According to r2SCAN+rVV10, potassium lead chloride (P21/c) has an occupation n_3p per K atom of 6.0, a band center ε_3p − E_VBM of occupied K states of -11.90 eV, an occupation n_6s per Pb atom of 2.0, a band center ε_6s − E_VBM of occupied Pb states of -5.88 eV, an occupation n_6p per Pb atom of 1.2 and an occupation n_3p per Cl atom of 5.5.

At the GFN1-xTB (tight binding) level, Pd7Ge (Fm-3m) shows a lowest ω_opt(Γ) (< 0 if imaginary) of 32.71 cm⁻¹.